Computed values

When MgZrRu4 (F-43m) is calculated with hybrid DFT (HSE06), the density of states N(E) averaged over approximately E_F ± 0.2 eV is 0.625 states/eV per atom. When WAu₂ (P6/mmm, #191) is calculated with DFT (r2SCAN), the density of states N(E) averaged over approximately E_F ± 0.2 eV is 1.003 states/eV per atom, the average Fermi velocity is 2.834 10⁵ m/s, the Hill shear modulus is 61.49 GPa, the Hill-averaged Young's modulus is 169.2 GPa, the C11 is 321.2 GPa and the C12 is 207.1 GPa. We ran DFT (r2SCAN) on CmPt₂ (Fd-3m, #227) (uniaxially strained by +1% along [111], zero transverse strain) and found that its density of states N(E) averaged over approximately E_F ± 0.2 eV is 0.397 states/eV per atom, its spin polarisation of the electronic states near the Fermi level is 21.37 % and its highest spin magnetic moment among all atomic sites is 6.591 μ_B. When Ca2Ni3PdGe2P2 (C2) is calculated with DFT-PBEsol, the density of states N(E) averaged over approximately E_F ± 0.2 eV is 0.548 states/eV per atom. When EuHgPb (P6₃mc, #186) is calculated with hybrid DFT (HSE06), the density of states N(E) averaged over approximately E_F ± 0.2 eV is 0.107 states/eV per atom, the spin polarisation of the electronic states near the Fermi level is 47.76 % and the highest spin magnetic moment among all atomic sites is 7.000 μ_B. When LaAs₂O₄I (P4/mmm, #123) is calculated with DFT (LDA), the density of states N(E) averaged over approximately E_F ± 0.2 eV is 0.051 states/eV per atom. We ran AM05+SOC on NbNi (P4/mmm, #123) and found that its density of states N(E) averaged over approximately E_F ± 0.2 eV is 0.940 states/eV per atom. We ran HSE06+D3(BJ) on Pd₃TeSe₅ (P3m1, #156) and found that its density of states N(E) averaged over approximately E_F ± 0.2 eV is 0.340 states/eV per atom. We ran HISS on Ta₂MoSe₄Te₂ (P3m1, #156) (under uniaxial strain of -2.4% in the [11-20] direction) and found that its density of states N(E) averaged over approximately E_F ± 0.2 eV is 0.529 states/eV per atom. We ran DFT (r2SCAN) on TaAgNiCu (I-4m2, #119) and found that its density of states N(E) averaged over approximately E_F ± 0.2 eV is 0.922 states/eV per atom, its average Fermi velocity is 2.062 10⁵ m/s, its ħω_p (directional average) is 3.146 eV, its ω_p (basal plane) is 3.395 eV, its Drude plasma frequency for light polarized along c is 2.575 eV and its product of resistivity and electron mean free path, averaged over directions is 14.33 10⁻¹⁶ Ω m². When LaRuIn₅ (P4/mmm, #123) is calculated with DFT-PBEsol, the density of states N(E) averaged over approximately E_F ± 0.2 eV is 0.420 states/eV per atom, the Hill shear modulus is 44.94 GPa, the Hill-averaged Young's modulus is 113.1 GPa, the C11 is 140.0 GPa, the C12 is 38.91 GPa and the C13 is 53.76 GPa. When the (110) surface of Sc3AgIn2 (P4/mmm) (4.7 Å film) is calculated with rMS-RPBEl, the density of states N(E) averaged over approximately E_F ± 0.2 eV is 1.205 states/eV per atom.